First-principles data

Calculations on the (100) face of Mn<sub>2</sub>VGa in Fm-3m, no. 225 (top layer VGa, then 2 Mn and, on the other side, top layer 2 Mn, then VGa) with r²SCAN yield an averaged surface energy E<sub>surf</sub> of 1.77 J/m² and a mean tensile surface stress τ (in-plane average) of 1.9 N/m. With r²SCAN, we obtain for the (100) face of Y<sub>2</sub>CoB<sub>10</sub> in Pbam, no. 55 (top layer a half layer of YB<sub>2</sub>, then B and, on the other side, top layer a half layer of YB<sub>2</sub>, then YB<sub>2</sub>) an averaged surface energy E<sub>surf</sub> of 2.54 J/m² and a mean tensile surface stress τ (in-plane average) of 1.5 N/m. With r²SCAN, we obtain for the (001) face of CaIr<sub>2</sub>ZnSi in P4/nmm, no. 129 (top layer Ir, then Ca and, on the other side, top layer 2 Zn, then Ir) an averaged surface energy E<sub>surf</sub> of 1.54 J/m² and a mean tensile surface stress τ (in-plane average) of 1.1 N/m. Calculations on the (100) face of beta-AgVO<sub>3</sub> in Cm, no. 8 (top layer a half layer of Ag, then O and O and, on the other side, top layer a half layer of Ag, then O) with r²SCAN yield an averaged surface energy E<sub>surf</sub> of 0.38 J/m² and a mean tensile surface stress τ (in-plane average) of -0.1 N/m. With r²SCAN, we obtain for the (100) face of Co<sub>5</sub>Sn<sub>7</sub> in I4mm, no. 107 (top layer 2 Sn, then Co and, on the other side, top layer Co<sub>3</sub>Sn<sub>3</sub>, then 2 Sn) an averaged surface energy E<sub>surf</sub> of 0.98 J/m² and a mean tensile surface stress τ (in-plane average) of 1.3 N/m. Calculations on the (011) face of YZr<sub>3</sub>Ir<sub>2</sub> in Pmc2<sub>1</sub>, no. 26 (top layer a half layer of YZrIr, then ZrIr and, on the other side, top layer a half layer of YZrIr, then Zr) with r²SCAN yield an averaged surface energy E<sub>surf</sub> of 1.81 J/m² and a mean tensile surface stress τ (in-plane average) of 2.0 N/m. Calculations on the (001) face of MnAl<sub>6</sub> in Cmcm, no. 63 (top layer 2 Al, then Al and, on the other side, top layer Al, then MnAl<sub>2</sub>) with r²SCAN yield an averaged surface energy E<sub>surf</sub> of 1.43 J/m² and a mean tensile surface stress τ (in-plane average) of 1.0 N/m. Calculations on the (001) surface of MgMo2Si2 in P4/mbm (ending in MgSi2 over 2 Mo and, on the other side, ending in 2 Mo over MgSi2) with r²SCAN yield an averaged surface energy E<sub>surf</sub> of 3.05 J/m² and a mean tensile surface stress τ (in-plane average) of 1.2 N/m. Calculations on the (111) face of C15 TaV<sub>2</sub> (top layer Ta, then V and, on the other side, top layer 3 V, then Ta) with r²SCAN yield an averaged surface energy E<sub>surf</sub> of 2.92 J/m² and a mean tensile surface stress τ (in-plane average) of 2.0 N/m. Calculations on the (0001) surface of Zr6NiBi2 in P-62m (ending in Zr3Ni over Zr3Bi2 and, on the other side, ending in Zr3Bi2 over Zr3Ni) with r²SCAN yield an averaged surface energy E<sub>surf</sub> of 1.67 J/m² and a mean tensile surface stress τ (in-plane average) of 1.0 N/m. Calculations on the (011) surface of Sc5AsSe4 in Immm (ending in Se over Sc, Se, Sc, Se, Sc and Se and, on the other side, ending in Sc over As) with r²SCAN yield an averaged surface energy E<sub>surf</sub> of 0.79 J/m² and a mean tensile surface stress τ (in-plane average) of 1.2 N/m. With r²SCAN, we obtain for the (112) face of Nb<sub>3</sub>O<sub>5</sub> in Cc, no. 9 (top layer 5 O, then 6 Nb) an averaged surface energy E<sub>surf</sub> of 1.10 J/m² and a mean tensile surface stress τ (in-plane average) of 0.3 N/m.